Simulation summary

With r2SCAN meta-GGA, we obtain for Y2Ge2O7 in P43212 a maximum longitudinal piezoelectric modulus e of 0.00 C/m², a largest longitudinal piezoelectric modulus d of 0.0 pC/N, a max. shear d coefficient of 1.9 pC/N, a magnitude of the hydrostatic piezoelectric strain constant of 0.0 pC/N, a longitudinal piezoelectric g constant maximised over direction of 0.0 mV m/N and a (k_t²)_max of 0.0 %.
With r2SCAN meta-GGA, we obtain for MgGeAs2 in I-42d a maximum longitudinal piezoelectric modulus e of 0.07 C/m², a largest longitudinal piezoelectric modulus d of 0.9 pC/N, a max. shear d coefficient of 1.8 pC/N, a magnitude of the hydrostatic piezoelectric strain constant of 0.0 pC/N, a longitudinal piezoelectric g constant maximised over direction of 8.3 mV m/N and a (k_t²)_max of 0.0 %.